Formula; Space group; Theory; Remark; Result
Mn5O4(OH)4Br2; Cm; PBE; -; total magnetic moment per formula unit 3.00 μB
LiCr2O4; Imma; r2SCAN; -; total magnetic moment per formula unit 5.00 μB
GdMnSi; P4/nmm; PBEsol; -; magnetic moment per formula unit 9.23 μB
CoNiBe2; Fm-3m; r2SCAN; -; total magnetic moment per formula unit 0.00 μB
GaSi8P; R3m; r2SCAN; -; magnetic moment per formula unit 0.00 μB
CrAu2Pd; P4/mmm; r2SCAN+rVV10; other calculations of this phase find no net moment; total magnetic moment 4.26 μB per formula unit
LaNb2VO6; P1; r2SCAN; -; magnetic moment 0.00 μB per formula unit
Ti2O3; I-42d; r2SCAN+U; -; magnetic moment per formula unit 2.0 μB
Tb2PdO4; Cmce; r2SCAN; 4f moments left out; total spin moment per formula unit 0.00 μB
RaCu6Sn2; P4/mmm; r2SCAN; -; total spin moment 0.00 μB/formula unit
Fe3(HPO4)2(OH)5·H2O; P1; r2SCAN+rVV10; -; total magnetization per formula unit 5.00 μB
NbW2C3; P-62m; r2SCAN; -; total magnetic moment per formula unit 0.00 μB
LuWO4; P2/c; r2SCAN+U; -; total spin moment per formula unit 0.00 μB
CaCoNiGe2; I-4m2; optB88-vdW; other calculations of this phase find no net moment; total spin moment 0.72 μB per formula unit
MnPt2Ni3; Pmmm; TM; another spin order may be lower; total magnetization per formula unit 5.91 μB
Sr8MnFe7O24; Pm-3m; r2SCAN+U; -; net magnetic moment 31.03 μB/formula unit